Calculated properties

When monoclinic CuSbBO$_5$ (C2/c, No. 15) is calculated with r²SCAN, the E$_{hull}$ is 92 meV per atom, the cohesive energy is 4.94 eV per atom, the D$_{calc}$ is 5.50 g cm⁻³ and the energy of formation including the spin-orbit interaction is -1.581 eV per atom.
When monoclinic C$_{18}$H$_{10}$Br$_2$Cl$_4$N$_2$ (P2$_1$/c, No. 14) is calculated with r2SCAN+rVV10, the E$_{hull}$ is 298 meV per atom, the cohesive energy is 5.01 eV per atom and the D$_{calc}$ is 2.03 g cm⁻³.